DFT results

We ran r2SCAN on Lu2CdS4 [Fd-3m] and found that its energy above hull is 0.0 meV/atom, its cohesive energy is 4.99 eV/atom and its density is 5.80 g/cm³. Measurements on Lu2CdS4 (Fd-3m) find a density of 5.91 g/cm³ (spinel, X-ray density). When Zn₆CdS₇ [No. 160] is calculated with HSE06, the theoretical smallest direct gap is 2.739 eV. We ran HSE06 on Na3CeF7 [Cm] and found that its theoretical band gap is 5.1 eV. We ran LDA on orthorhombic NiGe [No. 62] (-3% biaxial strain in the (001) plane) and found that its density of states within about 0.2 eV of the Fermi level is 0.375 states/eV per atom. We ran r2SCAN+U on 2H-CrCuO₂ (at 300 K) and found that its median free path (heat carriers) is 170 nm, its median speed (heat carriers) is 3.8 km/s and its median lifetime (heat carriers) is 33 ps. When Au₂K₂P₂Se₆ [No. 12] is calculated with r2SCAN + spin-orbit coupling (remark: The undoped crystal's own electrons and holes change the coefficient by 10 μV/K or more up to 10¹⁸ per cm³ at 900 K, and the second set's often at heavier doping and lower temperature too. Those values hang on the gap, and on giving electrons and holes the same relaxation time. r2SCAN usually makes a gap too narrow. HSE06 gives these bands a gap of 1.74 eV), the undoped conductivity over relaxation time (600 K) is 5.2e-05 ×10¹⁸ per Ω m s and the undoped conductivity over relaxation time (900 K) is 0.0052 ×10¹⁸ per Ω m s. When glassy Si₀.₄₆₁B₀.₂₅₈C₀.₂₈₁:H (11 at.% H, mass density 2.275 g cm⁻³) is calculated with r2SCAN+rVV10 (remark: a learned potential made the glass), the harmonic heat capacity (500 K) is 1.14 J/(g K) and the harmonic heat capacity (600 K) is 1.21 J/(g K). We ran HSE06 on NaZnP [P4/nmm] and found that its electronic permittivity is 7.57, its refractive index is 2.75, its birefringence is 0.404, its reflectance below the gap is 0.218 and its electronic polarisability is 9.14 Å³ per formula unit.